First-principles data

When Ga4GeSb2Te in I-42m, tetragonal is calculated with strained cells' levels (r2SCAN, without spin-orbit coupling), the electron deformation potential is 5.3 eV. When Li2Sn2Se3 in C2/m is calculated with strained cells' levels (r2SCAN, without spin-orbit coupling), the electron deformation potential is 2.3 eV. We ran strained cells' levels (r2SCAN, without spin-orbit coupling) on GaSnSbO6 in P42nm, tetragonal (temperature: 300, bands: hse06, carriers: electrons, doping: 19) and found that its electron deformation potential is 10.3 eV. We ran strained cells' levels (r2SCAN, without spin-orbit coupling) on Cd2SbAs in Pca21 and found that its electron deformation potential is 3.1 eV.